First-principles data

Compound & Symmetry & Theory & Remark & Result \\
\hline
PtPdCoNi & Imma, orthorhombic & PET-OMat-S (machine-learned potential) & - & conventional cell volume 212.7 Å³; number of atoms in the cell 16 \\
Y3O2 & P63/mmc, hexagonal & DFT-r2SCAN & - & conventional cell volume (Z = 2) 220.0 Å³; volume per atom 22.00 Å³ \\
HgZnS2 & P63mc, hexagonal & DFT-r2SCAN & - & conventional cell volume 180.8 Å³; number of atoms in the cell 8 \\
HOF & P212121, orthorhombic & HSE06+D3 & doubtful: two programs disagree under rVV10 & conventional cell volume (12 atoms) 120.6 Å³ \\
Rb2KMg2F7 & I4/mmm, tetragonal & DFT-r2SCAN & - & conventional cell volume 351.8 Å³; number of atoms in the cell 24; volume per atom 14.66 Å³ \\
ZrCrSb & Pnma, orthorhombic & DFT-HSE06 & - & conventional cell volume (12 atoms) 241.4 Å³; volume per atom 20.11 Å³ \\
MgSnGeO3 & Cm & SevenNet-l3i5 (machine-learned potential) & doubtful: it relaxed to a cell whose proportions differ from the given one's by over 8% & conventional cell volume (Z = 4) 423.8 Å³ \\
MgHfZrIn & P2/m, monoclinic & HISS & - & conventional cell volume (4 atoms) 86.31 Å³; volume per atom 21.58 Å³ \\